Calculated properties

r²SCAN gives a neutral S vacancy in hexagonal Ga2S3 (P61) (site 6a at 0.01 0.67 0.71, S-rich) a formation energy without structural relaxation of 2.71 eV and a ΔM_net of 0.0 Bohr magnetons.
r2SCAN+rVV10 predicts that Re(0001) on TiN(110) (rock salt structure) has a work of separation W_sep of 4.03 J/m², a Wad (capped at 2γ_metal) of 4.03 J/m², a contact angle of 75.2 ° and an interfacial separation of 2.03 Å.
r²SCAN predicts that Al₂B₃ (P3̄1m, No. 162) has a ΔEf of -0.03 eV atom⁻¹.
Experimentally, ScN (Fm-3m) has a formation enthalpy of -75 kcal/mol (298 K). r²SCAN predicts that ScN (P6₃/mmc, No. 194) has a ΔEf of -2.05 eV atom⁻¹.
HSE gives BePbF₄ (I4₁/amd, No. 141) a calculated energy gap of 7.06 eV.
r²SCAN gives Nb₂O₅ (P2₁2₁2₁, No. 19) a maximum Pockels coefficient r_max of 3.56 pm/V, a max. electro-optic FOM (n³r) of 36.5 pm/V and a largest electro-optic n³r normalised to the permittivity along the field of 1.45 pm/V.
r²SCAN gives Cu₂Rh₇La₃ (R3̄m, No. 166) a hyperbolic bandwidth of 0.00 eV and an absorptive part ε2 of the interband dielectric function averaged from 800 to 2500 nm of 57.
r2SCAN+rVV10 predicts that Ca2GeSe3 (Immm) has a m*h,b of 0.15 m_0, a m*h,a of 2.9 m_0 and a m*h,∥c of 4.3 m_0.